| formula | space group | method | result |
|---|---|---|---|
| ReSTe | F-43m | TM | volume of the conventional unit cell (48 atoms) 1009 Å³ |
| VTaO4 | I41md | PBEsol | volume of the unit cell (Z = 4) 260.1 Å³ |
| YRhZnSi | P2_12_12_1 | r²SCAN | conventional cell volume (Z = 4) 275.7 Å³; volume per atom 17.23 Å³ |
| SrRu2SiBi2 | P4/nmm | r²SCAN | unit cell volume (12 atoms) 268.1 Å³ |
| Zn5Se2Te3 | R3m | PBE | unit cell volume (hexagonal axes) 813.5 Å³; number of formula units Z 3 |
| ScCd2 | I4_1/amd | PBE | unit cell volume (Z = 8) 529.5 Å³ |
| Sc4AgAl3 | I4/mmm | r2SCAN-L | conventional cell volume (Z = 2) 310.9 Å³ |
| hexagonal GST | P-3m1 | rev-vdW-DF2 | volume of the conventional unit cell (9 atoms) 270.3 Å³; volume per atom 30.03 Å³ |
| CH3NH3TlGe2Br6 | R3 | r2SCAN+rVV10 | unit cell volume (hexagonal axes) 1070 Å³; number of formula units Z 3; volume per atom 20.99 Å³ |
| chromium(III) fluoride | R-3c | r2SCAN+U | volume of the unit cell (hexagonal axes, Z = 6) 278.6 Å³ |
| La2Rh4GeP3 | P-4m2 | r²SCAN | cell volume (Z = 1) 173.1 Å³ |
| hcp scandium | - | PBEsol | unit cell volume (2 atoms) 47.32 Å³; volume per atom 23.66 Å³ |